DFT results

formula	symmetry	system	method	remark	result
monoclinic Mn₃Pt₅	P2/m	(001) in-plane biaxial strain of +1%, no out-of-plane cell relaxation	HISS	-	theoretical band gap 0.00 eV
monoclinic Sr₃Y₂PuN₆	C2/m	-	r²SCAN	-	mean electron mass 5.60 m_e
KGeO2(OH)	Cmc21	-	r²SCAN	-	nearest neighbours (O–H) 1.00 Å; nearest neighbours (Ge–O) 1.69 Å; nearest neighbours (K–O) 2.65 Å
orthorhombic MoO₃	Cmcm	Mo 3d core-level photoemission, reference: molybdenum, in space group 229	r²SCAN	-	binding energy from the valence band top 230.33 eV; binding energy shift 2.43 eV; initial state part of the shift 1.13 eV; screening part of the shift 1.30 eV
triclinic K₂Mo(BO₃)₂	P1̄	-	r2SCAN+U	-	net moment 0.00 μB/atom
tetragonal Ba₂Ca₂P₂Se	I4/mmm	holes	HSE06+SOC	-	highest power factor over relaxation time (300 K) 9.3 ×10¹⁰ W/(m K² s); highest power factor over relaxation time (600 K) 18 ×10¹⁰ W/(m K² s); highest power factor over relaxation time (900 K) 27 ×10¹⁰ W/(m K² s)
zircon-type ScPO₄	I4₁/amd	-	r²SCAN	-	electron mass (in the ab plane) 3.0 m_e; electron mass (along c) 22 m_e
Bi3O5	P-1	-	r2SCAN+SOC	The undoped crystal's own electrons and holes change the coefficient by 10 μV/K or more up to 10¹⁸ per cm³ at 900 K, and the second set's often at heavier doping and lower temperature too. Those values hang on the gap, and on giving electrons and holes the same relaxation time. r2SCAN usually makes a gap too narrow. HSE06 gives these bands a gap of 2.10 eV	undoped Seebeck coefficient (900 K) -358 μV/K